formula	space group	theory	calculated least direct gap [eV]
K2VO(P2O7)	No. 100	HSE06	4.33